Calculations on tetragonal CuPd5V2 [I4/mmm, No. 139] with r2SCAN+SOC yield a volume of the conventional unit cell (16 atoms) of 224.6 Å³.

Calculations on BaSn2S5 [Pccn] with r²SCAN yield a volume of the conventional unit cell (32 atoms) of 833.0 Å³.

With r2SCAN+rVV10, we obtain for monoclinic Cl12Sn5Sr [C2/m, No. 12] a volume of the conventional unit cell (36 atoms) of 1058 Å³.

Calculations on orthorhombic AlSbTeZn [Pmn21, No. 31] with r2SCANh yield a volume of the conventional unit cell (8 atoms) of 231.3 Å³.

With HSE06, we obtain for monoclinic Au4Ga3Zr2 [C2/m, No. 12] a volume of the conventional unit cell of 327.9 Å³, a number of formula units Z of 2 and a volume per atom of 18.22 Å³.

Calculations on tetragonal Al2NiPt [P4/mmm, No. 123] with PBEsol yield a volume of the conventional unit cell (4 atoms) of 52.13 Å³.

Calculations on tetragonal ReV6W [P4/mmm, No. 123] with r²SCAN yield a volume of the conventional unit cell (Z = 1) of 109.2 Å³.

Calculations on tetragonal AgGdOSe [P4/nmm, No. 129] with r²SCAN yield a volume of the conventional unit cell (8 atoms) of 149.0 Å³.